Calculations on the neutral Ce vacancy in CeOsSi3 (space group I4mm, no. 107) (25-atom supercell, elemental reference states) with MACE-MPA-0 (machine-learned potential) yield a formation energy of 4.3 eV.
With HISS, we obtain for CaPt2Au4 (space group I4/mmm) (+2.4% uniaxial strain along [110]) a calculated band gap E_g of 0.0 eV.
Calculations on CaTiO(PO4) (space group C2/c, no. 15) with r2SCAN+U yield a cell volume per atom of 12 Å3/atom.
Calculations on YCuS2(100) with a ZnSe(100) overlayer with r2SCAN+rVV10 yield an interfacial work of separation of 0.545 J/m2, a shortest distance across the interface of 2.30 Å and a dipole potential step across the interface of 0.0237 eV.